Computed values

- Li2RhH3 (Cmmm): r2SCAN conventional cell volume 96.72 Å³, number of formula units Z 2, volume per atom 8.060 Å³
- tetragonal Bi2ScInO (P4/mmm): HSE06 cell volume V (Z = 1) 118.5 Å³
- monoclinic Si2SnGe (Cc): SevenNet-0 (machine-learned potential) conventional cell volume 391.8 Å³, number of formula units Z 4, volume per atom 24.49 Å³
- orthorhombic W2IrNi (Pmmm): LDA unit-cell volume (4 atoms) 54.63 Å³